Calculated properties

r²SCAN predicts that Y3Sc2Ga3O12 (space group Ia-3d) (at 600 K) has a frequency ω at which the normalized cumulative κL reaches 50% of 57 cm⁻¹ and a frequency ω at which the normalized cumulative κL reaches 90% of 169 cm⁻¹.

r²SCAN gives N3Sc2Y (space group Immm) (at 600 K) a frequency ω at which the normalized cumulative κL reaches 50% of 112 cm⁻¹ and a frequency ω at which the normalized cumulative κL reaches 90% of 343 cm⁻¹.

r²SCAN predicts that Sr4HfO6 (space group R-3c) (at 600 K) has a frequency ω at which the normalized cumulative κL reaches 50% of 52 cm⁻¹ and a frequency ω at which the normalized cumulative κL reaches 90% of 234 cm⁻¹.

r²SCAN predicts that FeO8Pt3 (space group P63mc) (at 300 K) has a frequency ω at which the normalized cumulative κL reaches 50% of 56 cm⁻¹ and a frequency ω at which the normalized cumulative κL reaches 90% of 136 cm⁻¹.